DFT results

CaY₂Al₂ in P4/mbm; r²SCAN; average Bader volume per Ca atom: 18.0 Å3; average Bader volume per Y atom: 21.0 Å3; average Bader volume per Al atom: 37.8 Å3
SrNi2GeN in Cmcm; r²SCAN; average Bader volume per Sr atom: 15.8 Å3; average Bader volume per Ni atom: 13.3 Å3; average Bader volume per Ge atom: 18.1 Å3; average Bader volume per N atom: 12.9 Å3